First-principles data

compound & symmetry & theory & result \\
\hline
YSc$_{3}$ & Cmcm, orthorhombic & r²SCAN & Y 4d PDOS at E$_{F}$ (states/eV/Y atom) 0.79; Sc 3d PDOS at E$_{F}$ (states/eV/Sc atom) 0.78 \\
CaRuGa$_{5}$ & P4/mmm, tetragonal & r²SCAN & Ca 3d PDOS at E$_{F}$ (states/eV/Ca atom) 0.36; Ru 4d PDOS at E$_{F}$ (states/eV/Ru atom) 0.83; Ga 4s PDOS at E$_{F}$ (states/eV/Ga atom) 0.057; Ga 4p PDOS at E$_{F}$ (states/eV/Ga atom) 0.28 \\
Sr2Zn17 & R-3m & r²SCAN & Sr 4d PDOS at E$_{F}$ (states/eV/Sr atom) 0.80; Zn 3d PDOS at E$_{F}$ (states/eV/Zn atom) 0.007 \\
Y2Mg3Cu9 & C222 & r²SCAN & Y 4d PDOS at E$_{F}$ (states/eV/Y atom) 1.08; Cu 3d PDOS at E$_{F}$ (states/eV/Cu atom) 0.083 \\
Cr$_{5}$Rh$_{6}$Ga & Immm, orthorhombic & r²SCAN & Cr 3d PDOS at E$_{F}$ (states/eV/Cr atom) 0.79; Rh 4d PDOS at E$_{F}$ (states/eV/Rh atom) 0.60; Ga 4s PDOS at E$_{F}$ (states/eV/Ga atom) 0.074; Ga 4p PDOS at E$_{F}$ (states/eV/Ga atom) 0.29 \\
NbPSe & Immm, orthorhombic & r²SCAN & Nb 4d PDOS at E$_{F}$ (states/eV/Nb atom) 0.61; P 3p PDOS at E$_{F}$ (states/eV/P atom) 0.13; Se 4p PDOS at E$_{F}$ (states/eV/Se atom) 0.18 \\
BaZn$_{2}$SnGe & I4mm, tetragonal & r²SCAN & Ba 5d PDOS at E$_{F}$ (states/eV/Ba atom) 0.14; Zn 3d PDOS at E$_{F}$ (states/eV/Zn atom) 0.006; Sn 5s PDOS at E$_{F}$ (states/eV/Sn atom) 0.014; Sn 5p PDOS at E$_{F}$ (states/eV/Sn atom) 0.25; Ge 4s PDOS at E$_{F}$ (states/eV/Ge atom) 0.016; Ge 4p PDOS at E$_{F}$ (states/eV/Ge atom) 0.21 \\
Y$_{4}$AlTe$_{3}$ & Cmmm, orthorhombic & r2SCAN+rVV10 & Y 4d PDOS at E$_{F}$ (states/eV/Y atom) 0.64; Al 3p PDOS at E$_{F}$ (states/eV/Al atom) 0.43; Te 5s PDOS at E$_{F}$ (states/eV/Te atom) 0.004; Te 5p PDOS at E$_{F}$ (states/eV/Te atom) 0.078 \\
Tl$_{3}$RhO$_{3}$ & P2$_{1}$/m, monoclinic & r2SCAN+rVV10 & Tl 6s PDOS at E$_{F}$ (states/eV/Tl atom) 0.011; Tl 6p PDOS at E$_{F}$ (states/eV/Tl atom) 0.029; Rh 4d PDOS at E$_{F}$ (states/eV/Rh atom) 0.13; O 2p PDOS at E$_{F}$ (states/eV/O atom) 0.029 \\
TiZn$_{12}$ & I4/mmm, tetragonal & r²SCAN & Ti 3d PDOS at E$_{F}$ (states/eV/Ti atom) 1.04; Zn 3d PDOS at E$_{F}$ (states/eV/Zn atom) 0.005 \\
MnTeS & P2/m, monoclinic & r2SCAN+rVV10 & Mn 3d PDOS at E$_{F}$ (states/eV/Mn atom) 0.25; Te 5s PDOS at E$_{F}$ (states/eV/Te atom) 0.012; Te 5p PDOS at E$_{F}$ (states/eV/Te atom) 0.42; S 3p PDOS at E$_{F}$ (states/eV/S atom) 0.18 \\
Sr$_{2}$PtGa$_{4}$Ge$_{3}$ & P$\bar{4}$m2, tetragonal & r²SCAN & Sr 4d PDOS at E$_{F}$ (states/eV/Sr atom) 0.24; Pt 5d PDOS at E$_{F}$ (states/eV/Pt atom) 0.21; Ga 4s PDOS at E$_{F}$ (states/eV/Ga atom) 0.075; Ga 4p PDOS at E$_{F}$ (states/eV/Ga atom) 0.21; Ge 4s PDOS at E$_{F}$ (states/eV/Ge atom) 0.058; Ge 4p PDOS at E$_{F}$ (states/eV/Ge atom) 0.13 \\
Mg$_{8}$Ga$_{2}$Sn & C2/m, monoclinic & r²SCAN & Ga 4s PDOS at E$_{F}$ (states/eV/Ga atom) 0.037; Ga 4p PDOS at E$_{F}$ (states/eV/Ga atom) 0.26; Sn 5s PDOS at E$_{F}$ (states/eV/Sn atom) 0.027; Sn 5p PDOS at E$_{F}$ (states/eV/Sn atom) 0.18 \\
ScNiCuAl & F$\bar{4}$3m, cubic & r²SCAN & Sc 3d PDOS at E$_{F}$ (states/eV/Sc atom) 0.73; Ni 3d PDOS at E$_{F}$ (states/eV/Ni atom) 0.58; Cu 3d PDOS at E$_{F}$ (states/eV/Cu atom) 0.15; Al 3p PDOS at E$_{F}$ (states/eV/Al atom) 0.45 \\
SrIr$_{2}$Sb$_{2}$ & C2/m, monoclinic & r²SCAN & Sr 4d PDOS at E$_{F}$ (states/eV/Sr atom) 0.19; Ir 5d PDOS at E$_{F}$ (states/eV/Ir atom) 0.38; Sb 5s PDOS at E$_{F}$ (states/eV/Sb atom) 0.041; Sb 5p PDOS at E$_{F}$ (states/eV/Sb atom) 0.23 \\
Li$_{2}$UTi$_{2}$Se$_{6}$ & C2/m, monoclinic & r²SCAN & U 6d PDOS at E$_{F}$ (states/eV/U atom) 0.16; U 5f PDOS at E$_{F}$ (states/eV/U atom) 0.54; Ti 3d PDOS at E$_{F}$ (states/eV/Ti atom) 1.17; Se 4p PDOS at E$_{F}$ (states/eV/Se atom) 0.074 \\
CdPaI$_{2}$F$_{6}$ & Cmmm, orthorhombic & r2SCAN+rVV10 & Cd 4d PDOS at E$_{F}$ (states/eV/Cd atom) 0.001; Pa 6d PDOS at E$_{F}$ (states/eV/Pa atom) 0.00; Pa 5f PDOS at E$_{F}$ (states/eV/Pa atom) 0.064; I 5p PDOS at E$_{F}$ (states/eV/I atom) 0.23; F 2p PDOS at E$_{F}$ (states/eV/F atom) 0.00 \\
Ag$_{4}$HgCl$_{7}$ & P$\bar{1}$, triclinic & r2SCAN+rVV10 & Ag 4d PDOS at E$_{F}$ (states/eV/Ag atom) 0.48; Hg 5d PDOS at E$_{F}$ (states/eV/Hg atom) 0.010; Cl 3p PDOS at E$_{F}$ (states/eV/Cl atom) 0.34 \\
LaRhIrSnP & P4/nmm, tetragonal & r²SCAN & P 3p PDOS at E$_{F}$ (states/eV/P atom) 0.24 \\
CaLaPd$_{2}$ & Pmc2$_{1}$, orthorhombic & r²SCAN & Ca 3d PDOS at E$_{F}$ (states/eV/Ca atom) 0.40; La 5d PDOS at E$_{F}$ (states/eV/La atom) 1.08; La 4f PDOS at E$_{F}$ (states/eV/La atom) 0.085; Pd 4d PDOS at E$_{F}$ (states/eV/Pd atom) 0.12 \\
Ta$_{3}$V$_{2}$W & Cmmm, orthorhombic & r²SCAN & Ta 5d PDOS at E$_{F}$ (states/eV/Ta atom) 0.62; V 3d PDOS at E$_{F}$ (states/eV/V atom) 0.98; W 5d PDOS at E$_{F}$ (states/eV/W atom) 0.55 \\
Mg$_{2}$Al$_{3}$ & R$\bar{3}$m, rhombohedral & r²SCAN & Al 3p PDOS at E$_{F}$ (states/eV/Al atom) 0.28 \\
ZrNb2Co9 & R-3m & r²SCAN & Zr 4d PDOS at E$_{F}$ (states/eV/Zr atom) 0.74; Nb 4d PDOS at E$_{F}$ (states/eV/Nb atom) 1.07; Co 3d PDOS at E$_{F}$ (states/eV/Co atom) 1.06 \\
antiperovskite Fe$_{3}$SnC & - & r²SCAN & Fe 3d PDOS at E$_{F}$ (states/eV/Fe atom) 0.59; Sn 5s PDOS at E$_{F}$ (states/eV/Sn atom) 0.036; Sn 5p PDOS at E$_{F}$ (states/eV/Sn atom) 0.070; C 2p PDOS at E$_{F}$ (states/eV/C atom) 0.089 \\
Na$_{6}$PdAu$_{2}$ & R$\bar{3}$m, rhombohedral & r²SCAN & Pd 4d PDOS at E$_{F}$ (states/eV/Pd atom) 0.26; Au 5d PDOS at E$_{F}$ (states/eV/Au atom) 0.041 \\
Pd$_{3}$Au$_{12}$Zn & P4/mmm, tetragonal & r²SCAN & Pd 4d PDOS at E$_{F}$ (states/eV/Pd atom) 0.24; Au 5d PDOS at E$_{F}$ (states/eV/Au atom) 0.13; Zn 3d PDOS at E$_{F}$ (states/eV/Zn atom) 0.003 \\
LaMn$_{6}$Sn$_{4}$Ge$_{2}$ & P6/mmm, hexagonal & r²SCAN & La 5d PDOS at E$_{F}$ (states/eV/La atom) 0.69; La 4f PDOS at E$_{F}$ (states/eV/La atom) 0.089; Mn 3d PDOS at E$_{F}$ (states/eV/Mn atom) 0.78; Sn 5s PDOS at E$_{F}$ (states/eV/Sn atom) 0.070; Sn 5p PDOS at E$_{F}$ (states/eV/Sn atom) 0.32; Ge 4s PDOS at E$_{F}$ (states/eV/Ge atom) 0.053 \\
Ag$_{2}$In & Cmcm, orthorhombic & r²SCAN & Ag 4d PDOS at E$_{F}$ (states/eV/Ag atom) 0.047; In 5s PDOS at E$_{F}$ (states/eV/In atom) 0.11; In 5p PDOS at E$_{F}$ (states/eV/In atom) 0.40 \\
YRh$_{3}$SiB & P$\bar{6}$m2, hexagonal & r²SCAN & Y 4d PDOS at E$_{F}$ (states/eV/Y atom) 0.30; Rh 4d PDOS at E$_{F}$ (states/eV/Rh atom) 0.27; Si 3p PDOS at E$_{F}$ (states/eV/Si atom) 0.17; B 2p PDOS at E$_{F}$ (states/eV/B atom) 0.20 \\
WC-type zirconium monosulfide & - & r²SCAN & Zr 4d PDOS at E$_{F}$ (states/eV/Zr atom) 0.13; S 3p PDOS at E$_{F}$ (states/eV/S atom) 0.002 \\
Y$_{2}$Pd$_{4}$In$_{3}$ & Cmce, orthorhombic & r²SCAN & Y 4d PDOS at E$_{F}$ (states/eV/Y atom) 0.75; Pd 4d PDOS at E$_{F}$ (states/eV/Pd atom) 0.22; In 5s PDOS at E$_{F}$ (states/eV/In atom) 0.055; In 5p PDOS at E$_{F}$ (states/eV/In atom) 0.48 \\
RbV$_{5}$Se$_{8}$ & C2/m, monoclinic & r²SCAN & V 3d PDOS at E$_{F}$ (states/eV/V atom) 0.39; Se 4p PDOS at E$_{F}$ (states/eV/Se atom) 0.081 \\